DFT results

| Compound | Space group | Case | Theory | Remark | θD^el [K] |
|---|---|---|---|---|---|
| tetragonal ordered CdS0.25Se0.5Te0.25 | P-4m2 | - | PBEsol | - | 181.8 |
| rhombohedral BeCd2Zn5Te8 (beryllium cadmium zinc telluride) | R3m | - | PBEsol | - | 210.1 |
| monoclinic Ag2CdGeS2Te2 | C2 | - | PBEsol | - | 184.3 |
| hexagonal NbSe (niobium selenide) | P6_3/mmc | keeping the NbS lattice | r²SCAN | - | 478.8 |
| triclinic CaAg2SiS3Se | P1 | - | PBEsol | - | 202.6 |
| monoclinic In4N3P | Cm | - | PBEsol | - | 323.2 |
| monoclinic Nb2Ti2CN3 | P2/m | - | PBEsol | - | 734.8 |
| tetragonal ZrNiSi2 (zirconium nickel silicide) | P4mm | - | PET-OMat-S (machine-learned potential) | - | 430.0 |
| Ti2TaSb | P4/mmm | - | r²SCAN | - | 371.5 |
| orthorhombic Cu5Ge (copper germanide) | Cmmm | - | PBEsol | - | 343.9 |
| orthorhombic ordered In0.4Al0.6P0.2As0.8 | Imm2 | - | MACE-MPA-0+D3(BJ) (machine-learned potential) | - | 300.6 |
| Al5Sc3 | Cmmm | - | r²SCAN | - | 552.5 |
| monoclinic Li2CdSiSe3Te | Cm | pressure: 0.5 GPa | PBEsol | - | 201.5 |
| rhombohedral Cs4CdAs2 (cesium cadmium arsenide) | R-3m | - | HSE06 | - | 106.7 |
| tetragonal intermetallic AuLiCu2 | P4/mmm | - | PBEsol | - | 295.2 |
| trigonal intermetallic YLu | P-3m1 | superlattice period 2 + 2 | HSE06 | - | 200.4 |
| Rb2AuCl | R-3m | - | PBEsol | - | 119.6 |
| monoclinic ordered AgInS1.5Te0.5 | C2 | - | PBEsol | - | 192.0 |
| orthorhombic ordered TaW0.5Mo0.5C2 | Pmm2 | - | PBEsol | - | 577.6 |
| orthorhombic CsMgCuSe2 (cesium magnesium copper selenide) | Cmme | - | PBEsol | - | 173.4 |
| tetragonal intermetallic MoRh | P4/mmm | - | PBEsol | - | 507.9 |
| tetragonal ScYN2 (scandium yttrium nitride) | P4/nmm | - | r²SCAN | - | 728.5 |
| Nb2V2Au3 | P3m1 | - | PET-OMat-S (machine-learned potential) | not the ground state | 274.9 |
| rhombohedral intermetallic TaPd2Au | R-3m | - | r²SCAN | - | 237.5 |
| triclinic BaSr2TeSeS | P1 | superlattice period 1 + 1 | MACE-MPA-0+D3(BJ) (machine-learned potential) | - | 240.5 |
| BaPdBi2 | Cmcm | - | PBEsol | - | 159.8 |
| monoclinic ordered KAl0.5In0.5Sb | Cm | - | LDA | - | 160.6 |
| post-perovskite MgGeO3 | Cmcm | - | r²SCAN | - | 600.2 |
| InAl4N5 | I-4m2 | - | HSE06 | - | 737.4 |
| HgGaAlSe4 | I-4 | - | PBEsol | - | 211.0 |
| trigonal BaBePH | P3m1 | - | PBEsol | - | 422.6 |